hexagonal calcium polonide (space group No. 194); r2SCAN; conventional cell volume: 141.2 Å³; number of atoms in the cell: 4; volume per atom: 35.30 Å³
orthorhombic In1 N3 Sc1 Y1 (space group No. 65); SevenNet-0+D3(BJ) (machine-learned potential); conventional cell volume (Z = 4): 310.6 Å³
monoclinic Al2 Cl4 Hg1 Te2 (space group No. 4); r2SCAN+D4; conventional cell volume: 539.1 Å³; number of formula units Z: 2; volume per atom: 29.95 Å³
monoclinic Be1 Cu2 S2 Se2 Si1 (space group No. 5); HSE06; conventional cell volume (Z = 2): 292.2 Å³; volume per atom: 18.26 Å³